crystal; symmetry; functional; remark; magnetic moment [μB per formula unit]
KTaSe₂; P6̄m2; HSE06; -; 0.00
HgZn₃O₄; C2/c; r2SCAN+rVV10; -; 0.00
AgC₄N₃; Ima2; r2SCAN+rVV10; -; 0.00
PuRhIrGe₂; I4̄m2; r2SCAN; -; 5.57
Zr₂AuIn₂; Pmm2; r2SCAN; -; 0.00
G-phase Ti₆Co₇Al₁₆; -; r2SCAN; -; 3.73
Mg₇Sc₁₆VO₃₂; P4̄3m; r2SCAN0; the magnetic order is undecided; 3.00
Sb₂SiSe₅; C2/m; HSE06+D3; -; 0.00